{"formula": "tetragonal TiMoN", "sg": "No. 119", "xc": "DFT-PBE", "cell volume [Å³]": 145.1, "number of atoms in the cell": 12}
{"formula": "orthorhombic Rb₂Cu₂STe", "sg": "No. 38", "xc": "DFT-r2SCAN", "cell volume (12 atoms) [Å³]": 412.5}
{"formula": "rhombohedral FrMnF₃", "sg": "No. 166", "xc": "r²SCAN+U", "cell volume (hexagonal axes) [Å³]": 833.0, "number of formula units Z": 9}
{"formula": "SrC6", "sg": "Pm-3m", "xc": "WC", "cell volume (Z = 1) [Å³]": 64.25, "volume per atom [Å³]": 9.178}